{"compound": "CsF5", "space_group": "P6_3/mmc", "method": "r²SCAN", "mean electron effective mass [electron masses]": 4.60}
{"compound": "Nb3Fe2", "space_group": "P4/mmm", "method": "r²SCAN", "mean Bader charge (Nb) [e]": 0.50, "mean Bader charge (Fe) [e]": -0.74}
{"compound": "Ba2ScGaSe5", "space_group": "Cmc21", "method": "r2SCAN+rVV10", "hole mass (along b) [m_e]": 0.65, "hole mass (along c) [m_e]": 1.8, "hole mass (along a) [m_e]": 2.2}
{"compound": "Ca3Pt3Al", "space_group": "Cmcm", "method": "r²SCAN", "unscreened plasma energy of free electrons [eV]": 3.53, "least unscreened plasma energy over polarisations [eV]": 2.54, "lowest plasmon [eV]": 10.30, "plasmonic quality −ε1/ε2 at 633 nm": 0.77, "sunlight absorbed by an opaque piece [%]": 40, "daylight through a 10 nm film [%]": 50}
{"compound": "CaZnZrF8", "space_group": "I-4", "system": "ion: Mn2+, site: Ca", "method": "r2SCAN+U, scaled to measurement", "energy of Mn²⁺'s emission from r2SCAN+U [eV]": 2.52}
{"compound": "RaUO3", "space_group": "Imma", "method": "r2SCAN+U", "energy above hull [meV/atom]": 0.0, "density [g/cm³]": 9.47}
{"compound": "C14 TiMn2", "method": "r2SCAN+DMFT at 600 K with a fixed double counting, paramagnetic", "paramagnet's gap by DMFT [eV]": 0.0, "largest instantaneous local moment along one axis by DMFT [μB]": 2.16, "paramagnet's largest lasting local moment along one axis by DMFT [μB]": 0.70}
{"compound": "titanium aluminide–N-terminated diamond (110) interface", "method": "r2SCAN with HSE06 band edges", "remark": "this method failed its lab check", "electron barrier [eV]": 2.82, "hole barrier [eV]": 2.48}
{"compound": "zinc blende BAs", "system": "point defect H_i", "method": "r2SCAN with HSE06 band edges", "zero phonon line (hole capture at charge -1) [eV]": 1.09, "relaxation energy (hole capture at charge -1) [eV]": 0.54, "emission peak if radiative (hole capture at charge -1) [eV]": 0.55, "emission width at 300 K (hole capture at charge -1) [eV]": 0.41}
{"compound": "Li3CmBi2", "space_group": "P-3m1", "method": "r²SCAN", "formation energy [eV per atom]": -0.77}
{"compound": "Fe4Al3Ge", "space_group": "Im-3m", "method": "MACE-MPA-0 (machine-learned potential)", "volume [Å³ per atom]": 11.6}
{"compound": "Na6CoF8", "space_group": "Fm-3m", "method": "HSE06", "computed least direct gap [eV]": 5.15}
{"compound": "MnPdRhS4", "space_group": "Imma", "method": "r²SCAN", "electrons per atom (filled shells, Mn 3d)": 5.3, "band centre from the Fermi level (filled shells, Mn 3d) [eV]": -3.52, "electrons per atom (filled shells, Pd 4d)": 9.0, "band centre from the Fermi level (filled shells, Pd 4d) [eV]": -2.81, "electrons per atom (filled shells, Rh 4d)": 7.8, "band centre from the Fermi level (filled shells, Rh 4d) [eV]": -2.93}
{"compound": "Cd2SiS4", "space_group": "I-4", "system": "temperature: 600, bands: hse06, carriers: electrons, doping: 19", "method": "phonons at Γ and the response to a field (r2SCAN)", "static permittivity, as AMSET was given it": 8.8, "polar phonon's effective energy [meV]": 30}
{"compound": "Ba2Sr6MnTi7O24", "space_group": "Cmm2", "method": "HSE06", "computed band gap [eV]": 3.16}
{"compound": "RbAcSn2Br8", "space_group": "P-1", "method": "r2SCAN+rVV10", "computed band gap [eV]": 3.18}
{"compound": "CoCuGe", "space_group": "P4/nmm", "method": "r²SCAN", "volume [Å³ per atom]": 12.8}
{"compound": "InSbO3", "space_group": "Pccn", "method": "r2SCAN+rVV10", "density [g/cm³]": 6.62, "energy above competing phases [meV/atom]": 44, "cohesive energy [eV/atom]": 4.43}
{"compound": "tetragonal BaCu2O2 (001) grown on tetragonal AlGaAs2 (001) [zincblende (100)]", "method": "r2SCAN+rVV10 with HSE06 band edges", "valence offset (film less substrate) [eV]": -0.687, "conduction offset (film less substrate) [eV]": 0.148}
{"compound": "Pt4Ga3Ge", "space_group": "Pm", "method": "r²SCAN", "shear modulus [GPa]": 46.7, "Young's modulus [GPa]": 125, "Poisson ratio": 0.33, "density [g/cm³]": 13.5, "hydrostatic bulk modulus [GPa]": 106, "universal anisotropy index": 2.3}
{"compound": "CaMg2AsSb", "space_group": "P3m1", "system": "neutral point defect Va_Mg (4-fold site), 45-atom host supercell", "method": "HSE06", "computed widest gap near the Fermi level [eV]": 1.396, "computed gap between filled and empty levels [eV]": 0.000}
{"compound": "Pb2HgSe2Cl2", "space_group": "C2/m", "method": "SevenNet-l3i5 (machine-learned potential)", "formation energy [eV per atom]": -0.66}
{"compound": "BaB2S4", "space_group": "Cc", "method": "HSE06", "electronic permittivity": 4.38, "refractive index": 2.09, "birefringence": 0.153, "reflectance below the gap": 0.125, "electronic polarisability [Å³ per formula unit]": 19.2}
{"compound": "RbCuScS3", "space_group": "Cmcm", "method": "r²SCAN", "quadrupole coupling size (Cu) [MHz]": 21.9, "highest NQR line (Cu) [MHz]": 11.0, "field gradient Vzz (Sc) [×10²¹ V/m²]": 1.82, "field gradient's asymmetry (Sc)": 0.30, "quadrupole coupling size (Sc) [MHz]": 9.66, "highest NQR line (Sc) [MHz]": 2.05}